| Formula | Space group | Functional | Unit cell volume [Å³] | Number of atoms in the cell |
|---|---|---|---|---|
| fluorite-type CoSi₂ | Fm3̄m, no. 225 | DFT-PBEsol | 150.0 | 12 |